formula	symmetry	method	result
tetragonal Ga3Ir4ZrY2	P-4m2	r²SCAN	interband ε2 (3 eV) 15; interband ε2 (5 eV) 8.6
tetragonal RuCoCaP2	I-4m2	r²SCAN	interband ε2 (3 eV) 8.1; interband ε2 (5 eV) 7.6
monoclinic Al8Ga2Pd	C2/m	r²SCAN	interband ε2 (0.5 eV) 243; interband ε2 (0.75 eV) 140; interband ε2 (1 eV) 74; interband ε2 (1.25 eV) 48; interband ε2 (1.5 eV) 36; interband ε2 (2 eV) 29
NbPd4Au3	I4/mmm	r²SCAN	interband ε2 (0.5 eV) 41; interband ε2 (0.75 eV) 28; interband ε2 (1 eV) 34; interband ε2 (1.25 eV) 38; interband ε2 (1.5 eV) 46; interband ε2 (2 eV) 44
tetragonal AuPtSr4	P4/mmm	r²SCAN	interband ε2 (3 eV) 2.3; interband ε2 (5 eV) 5.0
monoclinic Ti6As2O	C2/m	r²SCAN	interband ε2 (0.5 eV) 64; interband ε2 (0.75 eV) 42; interband ε2 (1 eV) 33; interband ε2 (1.25 eV) 28; interband ε2 (1.5 eV) 25; interband ε2 (2 eV) 23
Ag12GaSn3	P4/mmm	r²SCAN	interband ε2 (3 eV) 8.6; interband ε2 (5 eV) 4.3
tetragonal In2Au2Sr	P4/nmm	r²SCAN	interband ε2 (3 eV) 4.8; interband ε2 (5 eV) 5.0